{"formula": "FeRh2Se4", "sg": "C2/m", "case": "at 300 K", "xc": "r²SCAN", "median heat-carrier MFP [nm]": 13, "median group velocity vg of the heat carriers [km/s]": 2.3, "median τph (heat carriers) [ps]": 5.6}